crystal  symmetry  functional  magnetization M [Bohr magnetons per atom]
Cs2PbF6  P-3m1, trigonal  PBE  0.00
AlSBr  Pnma, orthorhombic  r²SCAN+rVV10  0.00
NbICl  F-43m, cubic  HSE06+D3  0.00
SrCdBiSb  I4/mmm, tetragonal  r²SCAN+rVV10  0.00
HgBr2  Cmc21, orthorhombic  r²SCAN+D4  0.00
Zr2SnC MAX phase  P63/mmc  r²SCAN+rVV10  0.00
LiSrPo3  P4/nmm, tetragonal  r²SCAN+rVV10  0.00
K3VO4  I-42m, tetragonal  r²SCAN  0.00